compound, space group, method, result
C5 Ta1 Tc4 W1 Zr4, P4mm, DFT-r2SCAN, unit cell volume 200.4 Å³; number of formula units Z 1
Au2Cu, I4/mmm, PET-OMat-S (machine-learned potential), unit cell volume (Z = 2) 95.48 Å³
Cs1 Fr2 H4 Pt2 Rb1, Amm2, r2SCAN+SOC, unit cell volume 527.0 Å³; number of formula units Z 2; volume per atom 26.35 Å³
Br6 Rb1 V1, F-43m, DFT-PBEsol, unit cell volume 1054 Å³; number of atoms in the cell 32; volume per atom 32.93 Å³
Bi1 Ca1 I6 K1, P312, DFT-PBEsol, unit cell volume (9 atoms) 405.4 Å³
Ru5 Ti1, Cmmm, DFT-HSE06, unit cell volume 165.5 Å³; number of formula units Z 2; volume per atom 13.79 Å³
Fe1 Hg2 O6 W1, P-1, r2SCAN+U, unit cell volume (20 atoms) 394.4 Å³
ZrSn3Se8, R-3m, DFT-PBEsol, "unit cell volume (hexagonal axes, 36 atoms) 942.4 Å³; volume per atom 26.18 Å³"
RhAl3, P4/mmm, RPBE+SOC, unit cell volume (Z = 1) 62.29 Å³
Ge1 Ir1 Mg1, Pnma, DFT-PBEsol, unit cell volume (Z = 4) 194.5 Å³
Br4 Co1 Cs1, I4122, r2SCAN+U+rVV10, unit cell volume 1015 Å³; number of atoms in the cell 24
Au2 Si1 Te4 Zn1, I-4, optPBE-vdW, unit cell volume (Z = 2) 490.1 Å³; volume per atom 30.63 Å³
CsAlTe2, I4/mcm, DFT-HSE06, unit cell volume (Z = 4) 610.2 Å³
VPt3, P63/mmc, CHGNet 0.3.0 (machine-learned potential), unit cell volume (8 atoms) 120.0 Å³
Au1 Mo1 Nb2, Fm-3m, DFT (LDA), unit cell volume (Z = 4) 266.8 Å³; volume per atom 16.67 Å³
In2 N1 Ti2, R-3m, DFT-PBEsol, "unit cell volume (hexagonal axes, Z = 3) 242.2 Å³"
Cr1 Cu1 Fe4, F-43m, DFT-r2SCAN, unit cell volume (24 atoms) 313.4 Å³
Nb2MoCu, P4/mmm, r2SCAN+rVV10, unit cell volume 63.05 Å³; number of atoms in the cell 4
Ca1 Co1 Fe1 Si2, I-4m2, DFT (LDA), unit cell volume 143.5 Å³; number of formula units Z 2
Cd4 Pb1 Te5, Imm2, DFT-PBEsol, unit cell volume (Z = 2) 727.2 Å³
Ba2 S2 Te2 Zr1, I4/mmm, DFT (LDA), unit cell volume 414.1 Å³; number of formula units Z 2; volume per atom 29.58 Å³
Cu1 Ga2 Pt5, I4/mmm, DFT-r2SCAN, unit cell volume (16 atoms) 232.3 Å³
Au2 Pd3 Y1, Cmmm, DFT-r2SCAN, unit cell volume (Z = 2) 224.2 Å³; volume per atom 18.68 Å³
Mg2 S4 Si1, P-3m1, DFT-r2SCAN, unit cell volume (Z = 2) 278.4 Å³
In2 N2 W1, R-3m, DFT-r2SCAN, unit cell volume (hexagonal axes) 235.2 Å³; number of atoms in the cell 15
Na2Si4O9, P-1, r2SCAN+rVV10, unit cell volume (Z = 2) 401.1 Å³
F6 Fe1 Mg1 Sn1, C2, PET-OMat-S (machine-learned potential), unit cell volume (Z = 2) 264.3 Å³; volume per atom 14.68 Å³
Ge1 Hf2 O8 Si1, Pmma, DFT-HSE06, unit cell volume 250.5 Å³; number of atoms in the cell 24; volume per atom 10.44 Å³
distrontium iridium tetroxide, I4/mmm, DFT-PBEsol, unit cell volume 190.0 Å³; number of atoms in the cell 14
In2 Ni1, Fm-3m, DFT-HSE06, unit cell volume 234.7 Å³; number of atoms in the cell 12
Y4Pt3, P4/mmm, DFT-r2SCAN, unit cell volume 166.0 Å³; number of atoms in the cell 7; volume per atom 23.72 Å³
Be15 Ge15 In2 N32, P1, r2SCANh, unit cell volume 606.7 Å³; number of atoms in the cell 64; volume per atom 9.480 Å³